Calculated properties

At the HSE06 level, rhombohedral NaGdSe2 in R-3m (remark: other calculations of this phase find no net moment) shows a net moment of 7.0 μB/formula unit. At the r2SCAN level, orthorhombic Mn2Ir3Ga2 in Immm shows a total magnetic moment of 0.00 μB per formula unit.